DFT results

According to r²SCAN, the (110) surface plane of tetragonal Ti4Ir3 [I4/mmm, tetragonal] has a γ_surf of 2.1 J m⁻².

At the r²SCAN level, the (102) surface plane of tetragonal NaCu2AsSe4 [I-42m, tetragonal] shows a γ_surf of 0.3 J m⁻².

At the r²SCAN level, the (010) surface of Ni2CrWO8 [Amm2] shows a γ_surf of 0.9 J m⁻².

At the r²SCAN level, the (001) surface plane of monoclinic AgGeTaO5 [C2/c, monoclinic] (a half-occupied layer of AgGeO termination above O) shows a γ_surf of 1.2 J m⁻².

According to r²SCAN, the (20-25) surface of Ag2ZrTeO6 [R-3] has a γ_surf of 1.1 J m⁻².

At the r²SCAN level, the (102) surface plane of tetragonal La2Mn3IrSi4 [P-4m2, tetragonal] shows a γ_surf of 1.4 J m⁻².

According to r2SCAN+U, the (0001) surface plane of ilmenite-type ZnMnO3 (Zn termination above 3 O) has a γ_surf of 0.7 J m⁻².

According to r²SCAN, the (100) surface plane of monoclinic Y3Sc7 [C2/m, monoclinic] (film 8.3 angstroms in thickness) has a γ_surf of 1.2 J m⁻².

According to r²SCAN, the (310) surface plane of tetragonal ScZr4Os5 [P4/m, tetragonal] has a γ_surf of 2.6 J m⁻².

According to r²SCAN, the (103) surface plane of tetragonal Ba3Cu2Se2F4 [I4/mmm, tetragonal] has a γ_surf of 0.4 J m⁻².

According to r²SCAN, the (111) surface plane of cubic cesium hafnium bromide (film 12.4 angstroms in thickness) has a γ_surf of 0.1 J m⁻².

According to r²SCAN, the (0001) surface plane of rhombohedral boron carbide [R-3m, rhombohedral] has a γ_surf of 3.0 J m⁻².